Calculated properties

## As2 In1 Rb1 Zn1 in No. 12
r2SCAN+rVV10 results
nearest-neighbour bond length d(Zn–As): 2.53 Å
nearest-neighbour bond length d(In–As): 2.63 Å
nearest-neighbour bond length d(Rb–As): 3.46 Å

## amorphous InGaZnO4, Ga vacancy, mean over sites
hybrid DFT (HSE06) results
remark: this method failed its lab check; a learned potential made the glass
(−2/−1) defect level above the top of the valence band: 2.04 eV
(−2/−1) defect level below the bottom of the conduction band: 0.65 eV
(−3/−2) defect level above the top of the valence band: 1.50 eV
(−3/−2) defect level below the bottom of the conduction band: 1.19 eV
(−3/−1) defect level above the top of the valence band: 1.77 eV
(−3/−1) defect level below the bottom of the conduction band: 0.92 eV

## Ag6Ge2O7 in P21
DFT (r2SCAN) results
2p orbital population per O atom (occupied states): 5.0
mean energy of the filled oxygen 2p states measured from the valence band edge: -3.80 eV

## Ba1 Mn1 O8 V2 in No. 147
r2SCAN+U results
5p orbital population per Ba atom (occupied states): 5.9
mean energy of the filled barium 5p states measured from the valence band edge: -10.00 eV
3d orbital population per Mn atom (occupied states): 4.7
mean energy of the filled manganese 3d states measured from the valence band edge: -3.75 eV
3d orbital population per V atom (occupied states): 2.9
mean energy of the filled vanadium 3d states measured from the valence band edge: -2.82 eV

## Cu2 Ge1 Se3 in No. 157, Ge-site Si, 1-in-6 replacement
vdW-DF results
remark: doubtful: it includes the strain energy of another functional's geometry
energy of substitution: -0.52 eV

## Co1 Cr2 V8 in No. 12
DFT (r2SCAN) results
interband ε_2 at 0.5 eV: 99
interband ε_2 at 0.75 eV: 80
interband ε_2 at 1 eV: 65
interband ε_2 at 1.25 eV: 47
interband ε_2 at 1.5 eV: 40
interband ε_2 at 2 eV: 28

## aluminum silicon calcium oxide glass (Si/(Al+Si+Ca) = 0.23, Ca/(Al+Si+Ca) = 0.08)
r2SCAN+rVV10 results
remark: a learned potential made the glass
Born effective charge averaged over Al atoms: 2.74 e
Born effective charge averaged over Ca atoms: 2.37 e
Born effective charge averaged over O atoms: -1.77 e
Born effective charge averaged over Si atoms: 3.13 e

## hexagonal Co(10-11)/orthorhombic BeSiN2(010) stack
r2SCAN+rVV10 results
minimum atom–atom distance between film and substrate: 2.00 Å
potential step due to the interface dipole: -0.0773 eV

## Bi1 Ca1 Hf1 in No. 129
r2SCAN+rVV10 results
plasma energy: 2.78 eV
Fermi-surface rms average of v_F: 5.34 ×10⁵ m/s
ρ_0 × λ: 34.4 ×10⁻¹⁶ Ω m²
lowest free-carrier plasma energy: 0.74 eV
ω_p,max: 3.37 eV
product of resistivity and electron mean free path along the most favourable axis: 23.4 ×10⁻¹⁶ Ω m²

## rocksalt MgO
evGW0@PBEsol results
theoretical band-gap energy: 7.75 eV
experiment: band gap = 7.6 eV

## Hf4 Ru5 Ta1 in No. 123
DFT (r2SCAN) results
density: 14.01 g cm⁻³
formation energy with respect to competing phases: 17 meV per atom
cohesive energy of the solid: 7.25 eV atom⁻¹
density of states at the Fermi level: 0.38 per eV per atom

## As3 Ir4 La2 Sn1 in No. 115
DFT (r2SCAN) results
interband ε_2 averaged over 800–2500 nm: 23

## NixGe1−xO (x = 0.625) in No. 225, random solid solution
r2SCAN+U results
remark: The cell didn't keep the structure that is given, since its atoms moved up to 1.1 Å from their sites and it was strained by 5%, so its values are those of a distorted form
formation enthalpy: -1.04 eV atom⁻¹

## Mn5Ga3Ge2 in Cmcm
DFT (r2SCAN) results
rigidity modulus: 51 GPa
modulus of elasticity: 120 GPa

## Gd4MgIr in F-43m
DFT (r2SCAN) results
bulk elastic modulus: 56 GPa

## Gd1 Ir2 Ti2 in No. 139
DFT (PBEsol) results
density: 11.21 g cm⁻³
mean nearest-neighbor separation: 2.662 Å
unit-cell parameter a: 4.206 Å
lattice constant c: 10.67 Å
average nearest-neighbor distance around Gd (CN = 16): 3.318 Å

## K1 N12 W7(0001) in No. 162
r2SCAN+rVV10 results
E_vac − E_F: 2.72 eV

## Ce2 Li1 Na3 S6 in No. 12
DFT (r2SCAN) results
5d orbital population per Ce atom (occupied states): 2.2
4f orbital population per Ce atom (occupied states): 1.0
mean energy of the filled cerium 4f states measured from the valence band edge: -0.44 eV
3p orbital population per S atom (occupied states): 4.8
mean energy of the filled sulfur 3p states measured from the valence band edge: -1.05 eV

## alpha-Al2O3, Al-site Be
hybrid DFT (HSE06) results
remark: another spin is within 0.1 eV
magnetic moment (q = +2): 3 μ_B

## Zr2Br3Cl3 in P-62m
r2SCAN+rVV10 results
average Bader volume per Zr atom: 13.4 Å³
average Bader volume per Br atom: 35.8 Å³
average Bader volume per Cl atom: 31.7 Å³

## Ba1 F5 Pd1 in No. 15
hybrid DFT (HSE06) results
theoretical band-gap energy: 2.94 eV

## B3 BeTe, Be monovacancy, under the most favorable growth conditions for the defect
r2SCAN with HSE06 band edges results
remark: further charges may be stable
formation energy (charge -1, Fermi level at VBM): 1.98 eV
formation energy (charge -2, Fermi level at VBM): 3.23 eV

## Mg3 Pt1 Y3 Zn2(0001) in No. 189, terminated by Mg3Zn2 over Y3Pt
DFT (r2SCAN) results
E_vac − E_F: 3.56 eV

## Hg1 Mg2 N2 in No. 139
DFT (r2SCAN) results
mean atomic volume: 12.9 Å³/atom

## Hf1 S2 Se2 Zr1 in No. 6, isolated sheet, 2-layer
HISS results
remark: doubtful
surface electron affinity (EA): 4.93 eV

## Pb4 S3 Se1 in No. 42, neutral Pb self-interstitial, 32-atom simulation cell
DFT (r2SCAN) results
theoretical largest eigenvalue gap in the neighborhood of the Fermi level: 0.202 eV
theoretical gap between the highest occupied and lowest unoccupied levels: 0.202 eV

## As4 Ir4 Se1 Te3 in No. 146
DFT (PBEsol) results
remark: doubtful
m_e*: 0.69 mₑ

## Se2 Te4 Ti3 in No. 156
hybrid DFT (HSE06) results
theoretical band-gap energy: 0.00 eV

## Ta3 W1 Zr2 in No. 166
DFT (r2SCAN) results
mean atomic volume: 19.8 Å³/atom

## YAg4In in F-43m
DFT (r2SCAN) results
C11: 134 GPa
C12: 71.1 GPa
C44: 47.5 GPa

## Au1 Mg1 O6 Se2 in No. 12
r2SCAN shifted to the HSE06 gap results
theoretical E_onset − E_g: 0.07 eV
direct absorption onset at α = 10 μm⁻¹: 2.34 eV
α_dir(589 nm): 0.00 per μm
maximum theoretical PV efficiency for a 0.5-micrometer-thick absorber (direct absorption only): 8.3 %

## Si6 Ti2 W1 in No. 21
DFT (r2SCAN) results
product of resistivity and electron mean free path along the least favourable axis: 24.0 ×10⁻¹⁶ Ω m²